First-principles data

We ran r2SCAN+DMFT at 600 K with a fixed double counting on Fe7CoRh6 [P4/mmm] and found that its spectral weight on magnetic ions normalised to the total at the poorer edge of the DMFT energy gap, assigned 0 if there is no gap or a broad band sets it is 0.00 % and its DMFT lasting moment m averaged over the Fe sites is 2.72 μ_B.

We ran r2SCAN meta-GGA on RbP4N7 [Pnma] and found that its cell volume per atom is 12 Å³/atom.

We ran r2SCAN+U on RbNpWO6 [Imma] and found that its EFG tensor eigenvalue Vzz for Rb is -0.26 ×10²¹ V/m², its asymmetry parameter of the electric field gradient at Rb is 0.53, its magnitude of CQ(Rb) is 0.851 MHz, its maximum rubidium nuclear quadrupole resonance (NQR) frequency is 0.445 MHz, its EFG tensor eigenvalue Vzz for W is 9.22 ×10²¹ V/m² and its asymmetry parameter of the electric field gradient at W is 0.02.

We ran r2SCAN meta-GGA on hexagonal Cu1 Er1 In1 [#189] and found that its hyperbolic bandwidth is 0.00 eV and its average imaginary part of the interband relative permittivity (800–2500 nm) is 34.

We ran r2SCAN meta-GGA on CaLa2Cu9 [R-3m] and found that its calculated band gap is 0.0 eV.

When orthorhombic Mn1 Mo3 [#65] is calculated with r2SCAN meta-GGA, the cell volume per atom is 15 Å³/atom.

We ran r2SCAN meta-GGA on monoclinic Pt3 Rh7 [#12] and found that its per-atom electron population of the occupied Rh(4d) states is 8.2, its rhodium 4d band centre (filled states only, Fermi level at zero) is -2.99 eV, its per-atom electron population of the occupied Pt(5d) states is 8.8 and its platinum 5d band centre (filled states only, Fermi level at zero) is -4.03 eV.

We ran r2SCAN meta-GGA on tetragonal Nb2 Ta1 Ti1 [#123] and found that its cell volume per atom is 18 Å³/atom.